Cs2Ga2U3O13 (R-3m, No. 166); r2SCAN+U; unit cell volume (hexagonal axes, Z = 3) 1076 Å³; volume per atom 17.93 Å³
MnCoFe2Pd6Ni6 (I4mm, No. 107); PBEsol; unit cell volume (32 atoms) 395.4 Å³; volume per atom 12.36 Å³
LiAuH2S2 (Pm); r2SCAN; conventional cell volume 98.32 Å³; number of atoms in the cell 6
Ti3CN2 (P-3m1); PET-MAD-S 1.6 (machine-learned potential); unit cell volume (6 atoms) 58.73 Å³
UO2Cl2·H2O (P21/m, No. 11); r2SCAN+rVV10; unit cell volume 268.6 Å³; number of atoms in the cell 16; volume per atom 16.79 Å³
EuPdP (P63/mmc, No. 194); PBEsol; unit-cell volume (Z = 2) 118.4 Å³
ScTiW2C4 (P-3m1, No. 164); r2SCAN; cell volume V (8 atoms) 84.64 Å³
InGaAl5As7 (R3m, No. 160); PBEsol; cell volume (hexagonal axes) 988.4 Å³; number of atoms in the cell 42
CdScInO4 (R3m, No. 160); PBE; unit cell volume (hexagonal axes, Z = 3) 297.1 Å³
RuCo2PdSi8 (Pmmm, No. 47); PBE; unit cell volume (Z = 1) 170.9 Å³
Sc2Mg2Cu2AgZn (P-4m2, No. 115); r2SCAN; cell volume (Z = 1) 136.7 Å³
InGeTe2 (R-3m); r2SCAN+SOC; conventional cell volume (hexagonal axes, 12 atoms) 340.6 Å³
HfNbSnS6 (R3, No. 146); HSE06+D3(BJ); cell volume V (hexagonal axes, 27 atoms) 563.5 Å³
hexagonal zirconium monoxide; LDA; cell volume V (Z = 3) 74.14 Å³; volume per atom 12.36 Å³
RuNiSnSi (Pmn21); r2SCAN; conventional cell volume 124.7 Å³; number of atoms in the cell 8
HfTi4N5 (I4/mmm); GFN1-xTB (tight binding); volume of the unit cell 187.6 Å³; number of formula units Z 2